Computed values

| Formula | Symmetry | Theory | Conventional cell volume (8 atoms) [Å³] |
|---|---|---|---|
| GaO | Imm2 | SG4 | 122.9 |